{"compound": "Ba6O5F(10-1)", "space_group": "C2/m", "system": "terminated by Ba over Ba5O5F", "method": "r²SCAN", "outer atoms move out from slab middle (Ba) [Å]": 0.14}
{"compound": "potassium hydroxide(001)", "space_group": "P21/c", "system": "terminated by H over O", "method": "r²SCAN", "outer atoms move out from slab middle (H) [Å]": 0.37}
{"compound": "indium monoselenide(110)", "space_group": "I4/mmm", "system": "terminated by InSe over InSe", "method": "r²SCAN", "outer atoms move out from slab middle (In) [Å]": -0.20, "outer atoms move out from slab middle (Se) [Å]": 0.03}
{"compound": "La5O2NS4", "space_group": "C2/m", "system": "(010) surface, ending in La5O2NS4 over La5O2NS4", "method": "r²SCAN", "outer atoms move out from slab middle (N) [Å]": -0.23}
{"compound": "BiCrO4F(20-1)", "space_group": "C2/m", "system": "terminated by O over Bi", "method": "r²SCAN", "outer atoms move out from slab middle (O) [Å]": -0.01}
{"compound": "MnP-type FeAs", "space_group": "Pnma", "system": "(001) surface, ending in As over Fe", "method": "r²SCAN", "outer atoms move out from slab middle (As) [Å]": 0.18}
{"compound": "lithium hexafluorostannate(001)", "space_group": "P42/mnm", "system": "terminated by LiF2 over SnF2", "method": "r²SCAN", "outer atoms move out from slab middle (F) [Å]": -0.03, "outer atoms move out from slab middle (Li) [Å]": -0.19}
{"compound": "NiPt", "space_group": "C2/m", "system": "(100) surface, ending in Ni over Pt", "method": "r²SCAN", "outer atoms move out from slab middle (Ni) [Å]": -0.05}
{"compound": "Ba3ScBi3(010)", "space_group": "P21/c", "system": "terminated by Bi over Ba, a half-occupied layer of Ba, a half-occupied layer of Ba and ScBi2", "method": "r2SCAN+rVV10", "outer atoms move out from slab middle (Bi) [Å]": 0.01}
{"compound": "Zn2MnTa2O8", "space_group": "C2/c", "system": "(100) surface, ending in Zn over O", "method": "r2SCAN+U", "outer atoms move out from slab middle (Zn) [Å]": -0.51}
{"compound": "CdI2-type silicon disulfide(0001)", "system": "terminated by S over Si", "method": "r2SCAN+rVV10", "outer atoms move out from slab middle (S) [Å]": 0.00}
{"compound": "Ba2Cu3VS6(001)", "space_group": "C2/c", "system": "terminated by Cu over S", "method": "r²SCAN", "outer atoms move out from slab middle (Cu) [Å]": -0.71}
{"compound": "Y3Au2In(100)", "space_group": "P4/mmm", "system": "terminated by a half-occupied layer of Au2In over 3 Y", "method": "r²SCAN", "outer atoms move out from slab middle (Au) [Å]": -0.24, "outer atoms move out from slab middle (In) [Å]": -0.22}
{"compound": "Zr6RuTe2", "space_group": "P-62m", "system": "(10-10) surface, ending in Zr over Te", "method": "r²SCAN", "outer atoms move out from slab middle (Zr) [Å]": -0.39}
{"compound": "delafossite copper indium oxide(01-15)", "system": "terminated by a half-occupied layer of InO2 over Cu", "method": "r²SCAN", "outer atoms move out from slab middle (In) [Å]": -0.22}
{"compound": "BaAgAsS3(11-1)", "space_group": "C2/m", "system": "terminated by a half-occupied layer of S over As", "method": "r2SCAN+rVV10", "outer atoms move out from slab middle (S) [Å]": -0.30}